Computed values

Q: What does r2SCAN meta-GGA give for CsCl-type MgPd (Pm-3m, no. 221)?
A: The ρ_calc is 6.91 g cm⁻³, the energy above the lowest-energy combination of other phases is -78 meV per atom, the cohesive energy E_c is 3.62 eV per atom and the DOS at the Fermi level is 0.40 per eV per atom.

Q: What does r2SCAN meta-GGA give for B2 LuMg?
A: The ρ_calc is 6.44 g cm⁻³, the energy above the lowest-energy combination of other phases is -6 meV per atom, the cohesive energy E_c is 3.07 eV per atom and the DOS at the Fermi level is 1.00 per eV per atom.

Task: estimate the DFT (PBE) result for K2LaIO6 (Fm-3m, no. 225).
Answer: ρ_calc 4.64 g cm⁻³, energy above the lowest-energy combination of other phases -66 meV per atom and cohesive energy E_c 4.27 eV per atom

Task: estimate the r2SCAN meta-GGA result for Ir2Pt2B (P63/mmc, no. 194).
Answer: ρ_calc 19.71 g cm⁻³, energy above the lowest-energy combination of other phases 59 meV per atom, cohesive energy E_c 6.44 eV per atom and DOS at the Fermi level 0.94 per eV per atom

Task: estimate the r2SCAN meta-GGA result for ZnMnCrO4 (P43).
Answer: ρ_calc 5.37 g cm⁻³ and cohesive energy E_c 4.90 eV per atom
Experiment gives ZnMnCrO4 (I41/amd) a density of 5180 kg/m³.

Q: What does r2SCAN meta-GGA give for Ca2MnO3Cl (P4/nmm, no. 129)?
A: The ρ_calc is 3.61 g cm⁻³, the energy above the lowest-energy combination of other phases is 20 meV per atom and the cohesive energy E_c is 5.20 eV per atom.

Task: estimate the r2SCAN meta-GGA result for LaVO4 (P3121, no. 152).
Answer: ρ_calc 3.97 g cm⁻³, energy above the lowest-energy combination of other phases 68 meV per atom and cohesive energy E_c 6.55 eV per atom

Task: estimate the r2SCAN+rVV10 result for Cr3TeBr6Cl (P3m1, no. 156).
Answer: ρ_calc 4.64 g cm⁻³ and cohesive energy E_c 3.21 eV per atom

Q: What does r2SCAN meta-GGA give for Na8Se3S (Pm-3m)?
A: The ρ_calc is 2.49 g cm⁻³, the energy above the lowest-energy combination of other phases is 3 meV per atom and the cohesive energy E_c is 2.86 eV per atom.

Q: What does r2SCAN meta-GGA give for MgTi3N4 (R-3m, no. 166)?
A: The ρ_calc is 4.81 g cm⁻³, the energy above the lowest-energy combination of other phases is 2 meV per atom and the DOS at the Fermi level is 0.28 per eV per atom.

Q: What does r2SCAN+U give for Sr3LaCo3O9 (P-6m2, no. 187)?
A: The ρ_calc is 5.62 g cm⁻³.

Task: estimate the r2SCAN+rVV10 result for KTa3S6 (R32, no. 155).
Answer: ρ_calc 5.48 g cm⁻³, energy above the lowest-energy combination of other phases -18 meV per atom, cohesive energy E_c 5.81 eV per atom and DOS at the Fermi level 0.42 per eV per atom